crystal & symmetry & method & result \\
\hline
strontium dioxide & Pnma, no. 62 & r2SCAN meta-GGA & conventional cell volume (12 atoms) 182.3 Å³ \\
AlSnRbF6 & P1, no. 1 & DFT (PBEsol) & conventional cell volume (9 atoms) 143.4 Å³; volume per atom 15.93 Å³ \\
V5Ge3 & I4/mcm, no. 140 & BEEF-vdW & conventional cell volume 445.1 Å³; number of formula units Z 4; volume per atom 13.91 Å³ \\
CaLaCuAsP & Cm & PET-OMAD-S (machine-learned potential) & conventional cell volume 723.2 Å³; number of formula units Z 6 \\
Pb2SnSTe2 & Imm2 & PET-OMAD-S (machine-learned potential) & conventional cell volume 360.0 Å³; number of atoms in the cell 12 \\
wurtzite InN & P63mc & PET-OMAD-S (machine-learned potential) & conventional cell volume (4 atoms) 62.12 Å³ \\
magnesium dichloride & P-4m2, no. 115 & PBE+D3(BJ) & conventional cell volume 78.49 Å³; number of formula units Z 1 \\
MgNi & Pm-3m, no. 221 & DFT (PBEsol) & conventional cell volume (Z = 1) 27.20 Å³ \\